Calculated properties

C13H22B2N2Zn in P-1 | r2SCAN+rVV10 | E above hull: 253 meV/atom | cohesive energy (E_coh): 4.45 eV per atom | D_calc: 1.40 g/cc
VTi₂SbN in Cmcm, orthorhombic | r2SCAN | electric field gradient Vzz at Ti: 1.24 ×10²¹ V/m² | titanium electric field gradient (EFG) asymmetry parameter: 0.20 | Ti quadrupolar coupling magnitude: 7.43 MHz | highest zero-field quadrupole resonance frequency of the Ti nuclei: 1.59 MHz | electric field gradient Vzz at V: -4.87 ×10²¹ V/m² | vanadium electric field gradient (EFG) asymmetry parameter: 0.05
La2CrIr3P4 in P-4m2 | r2SCAN | V/N: 17 Å^3/atom
CuCrP₂O₈ in P2₁/m, monoclinic | r2SCAN+U | maximum spin moment within an atomic sphere: 1.86 μ_B
Cd₆Se₃STe₂ in C2, monoclinic | r2SCAN+D4 | theoretical band gap Eg: 1.0 eV
Ag2AlBSe4 in I-4, (101) surface, ending in Se over B, from the bulk band edges | HSE06 | CBM depth below vacuum: 3.9 eV
Ga₂CdBr₂Cl₂ in C2/m, monoclinic | r2SCAN+rVV10 | average QTAIM atomic volume of Cd: 16.5 Å3 | average QTAIM atomic volume of Ga: 22.9 Å3 | average QTAIM atomic volume of Br: 35.1 Å3 | average QTAIM atomic volume of Cl: 28.8 Å3
YBa₂O₃Br in P4/nmm, tetragonal | r2SCAN | valence-band hole effective mass within the ab plane: 1.2 m_0 | c-axis hole effective mass: 26 m_0
WYN₃ in P2₁/m, monoclinic, W-site vacancy | r2SCAN with HSE06 band edges | (0/−1) acceptor level above the valence band: 1.99 eV | (0/−1) acceptor level below the conduction band: 0.39 eV
Zr₁₃Mg₃ in Amm2, orthorhombic | r2SCAN | plasma frequency ωp: 1.52 eV | rms Fermi velocity ⟨v_F²⟩^(1/2): 1.49 ×10⁵ m/s | product of electrical resistivity ρ and carrier mean free path λ: 35.0 ×10⁻¹⁶ Ω m² | min. plasma freq.: 1.14 eV | highest plasma frequency ωp in any direction: 1.94 eV | ρλ product along the best axis: 23.9 ×10⁻¹⁶ Ω m²
La4Ni3O10 in Cmce, (131) surface | r2SCAN | electron work function: 4.7 eV
Al7C in R-3m | r2SCAN | formation energy per atom: 0.1 eV per atom